At the DFT (r2SCAN) level, Al1 Sb3 Ti5 (#62) shows a unit-cell volume of 676.8 Å³ and a number of formula units Z of 4. At the PET-OMAD-S (machine-learned potential) level, Al2SnBi2 (I4/mmm) shows a unit-cell volume (Z = 2) of 258.3 Å³. At the DFT (r2SCAN) level, Ga6 O18 Sc5 Y1 (#143) shows a unit-cell volume (Z = 1) of 335.3 Å³ and a volume per atom of 11.18 Å³. According to hybrid DFT (HSE06), Cu1 Hf1 Ir1 (#63) has a unit-cell volume (12 atoms) of 194.2 Å³ and a volume per atom of 16.19 Å³. At the DFT (PBEsol) level, Cl5 I1 In4 Na2 (#12) shows a unit-cell volume of 686.2 Å³, a number of formula units Z of 2 and a volume per atom of 28.59 Å³. At the r2SCAN+D3(BJ) level, hcp Cd (P63/mmc) shows a unit-cell volume (2 atoms) of 42.44 Å³. According to rev-vdW-DF2, Hf1 In1 N1 Y2 (#123) has a unit-cell volume of 102.0 Å³, a number of atoms in the cell of 5 and a volume per atom of 20.40 Å³. According to DFT (PBEsol), potassium calcium fluoride (#221) has a unit-cell volume (5 atoms) of 85.90 Å³. According to SCAN+rVV10, Au1 Cu2 In1 (#123) has a unit-cell volume (4 atoms) of 59.78 Å³ and a volume per atom of 14.94 Å³. At the DFT (r2SCAN) level, Al4 S11 Zn5 (#1) shows a unit-cell volume (Z = 1) of 410.2 Å³. According to MS-B86bl, rock-salt scandium nitride (#225) has a unit-cell volume of 92.63 Å³ and a number of atoms in the cell of 8. According to vdW-DF2, Hg2 Rb1 Sc1 Te4 (#23) has a unit-cell volume of 693.2 Å³ and a number of atoms in the cell of 16. According to DFT (r2SCAN), B2 Fe1 Ir5 Mg2 (#127) has a unit-cell volume of 256.2 Å³, a number of formula units Z of 2 and a volume per atom of 12.81 Å³. At the DFT (PBEsol) level, Ca1 Ge1 O6 Ti2 (#225) shows a unit-cell volume (Z = 4) of 453.8 Å³. At the DFT (PBEsol) level, Ca1 Ir2 Ti2 (#139) shows a unit-cell volume of 189.9 Å³ and a number of atoms in the cell of 10. At the MS-B86bl level, Ag2 La1 Mg1 (#166) shows a unit-cell volume (hexagonal axes) of 288.9 Å³ and a number of formula units Z of 3. At the DFT (PBEsol) level, Ca1 O6 Sr1 Zr2 (#123) shows a unit-cell volume of 139.6 Å³, a number of formula units Z of 1 and a volume per atom of 13.96 Å³. According to DFT (PBEsol), GaAlSb2 (P-4m2) has a unit-cell volume of 118.7 Å³, a number of atoms in the cell of 4 and a volume per atom of 29.68 Å³. According to DFT (r2SCAN), Be2PdSe2S (P-4m2) has a unit-cell volume (Z = 2) of 212.6 Å³. According to MACE-MPA-0 (machine-learned potential), Pb3 Se1 Sn2 Te4 (#166) has a unit-cell volume (hexagonal axes, 30 atoms) of 999.0 Å³ and a volume per atom of 33.30 Å³. At the DFT (r2SCAN) level, MgPd2Ga (Cmcm) shows a unit-cell volume of 239.3 Å³, a number of atoms in the cell of 16 and a volume per atom of 14.95 Å³. According to DFT (r2SCAN), Li1 Ni1 Pb1 Sc1 (#216) has a unit-cell volume of 260.0 Å³ and a number of formula units Z of 4. At the r2SCAN+D3 level, klockmannite CuSe (P63/mmc) shows a unit-cell volume (12 atoms) of 233.9 Å³ and a volume per atom of 19.49 Å³. At the DFT (r2SCAN) level, Be3 Ni2 Ti1 (#31) shows a unit-cell volume (Z = 2) of 117.8 Å³.